According to r2SCAN+SOC, the Sr-Au compound Sr₂Au (P3̄m1, #164) has a cell volume of 126.7 Å³, a number of atoms in the cell of 3 and a volume per atom of 42.24 Å³.

At the WC level, rock-salt strontium monotelluride (Fm3̄m, #225) shows a cell volume V of 288.7 Å³, a number of atoms in the cell of 8 and a volume per atom of 36.08 Å³.

According to revTPSS, the silver gold telluride AgAuTe₄ (P2/c, #13) has a unit-cell volume of 332.4 Å³, a number of formula units Z of 2 and a volume per atom of 27.70 Å³.

At the MACE-MPA-0 (machine-learned potential) level, the lanthanum scandium aluminum oxide LaScAl₂O₆ (I4̄2m, #121) shows a volume of the unit cell (20 atoms) of 209.0 Å³.

According to BEEF-vdW, the Ti-Ni-Al compound TiNiAl₂ (Cmcm, #63) has a unit cell volume of 234.3 Å³ and a number of atoms in the cell of 16.

At the r2SCAN level, the Ho-Pt compound HoPt₃ (Pm3̄m, #221) shows a unit cell volume of 67.72 Å³, a number of atoms in the cell of 4 and a volume per atom of 16.93 Å³.

According to PBE, zinc-blende ZnO (remark: doubtful) has a unit-cell volume (Z = 4) of 99.20 Å³.

At the r2SCAN level, the magnesium zinc chloride MgZn₃Cl₈ (P1, #1) shows a unit-cell volume of 311.4 Å³ and a number of formula units Z of 1.

According to r2SCAN+rVV10, Pb₂CdO₂I₂ (C2/m, #12) has a volume of the conventional unit cell (Z = 2) of 355.6 Å³ and a volume per atom of 25.40 Å³.

According to PET-MAD-S 1.6 (machine-learned potential), Ag3AuSn2Ti2Te8 (C2) has a volume of the conventional unit cell (Z = 2) of 1071 Å³.

At the PBE level, the zirconium niobium boride Zr₂NbB₆ (R3̄m, #166) shows a volume of the unit cell (hexagonal axes) of 267.5 Å³ and a number of atoms in the cell of 27.

According to PET-OMat-S (machine-learned potential), the yttrium ruthenium phosphide YRu₂P₂ (I4/mmm, #139) has a volume of the conventional unit cell (10 atoms) of 157.0 Å³.

At the PET-OMat-S (machine-learned potential) level, the lanthanum cobalt germanide LaCo₂Ge₂ (I4/mmm, #139) shows a cell volume (10 atoms) of 173.0 Å³.

At the PET-OMAD-S (machine-learned potential) level, V₃WCN₂ (Imm2, #44) shows a unit-cell volume of 136.9 Å³ and a number of formula units Z of 2.

At the r2SCAN+rVV10 level, the Sc-Ni-In compound ScNi₂In (Immm, #71) shows a conventional cell volume of 119.0 Å³ and a number of atoms in the cell of 8.

According to r2SCAN+U, Na2UF6 (P321) has a unit cell volume of 114.2 Å³, a number of formula units Z of 1 and a volume per atom of 12.69 Å³.